{"formula": "CdAlBO4", "sg": "Pnma", "xc": "r2SCAN+rVV10", "total magnetic moment per formula unit [μB]": 0.00}
{"formula": "O3-NaVS2", "sg": "R-3m", "xc": "DFT-r2SCAN", "net moment per formula unit [μB]": 0.00}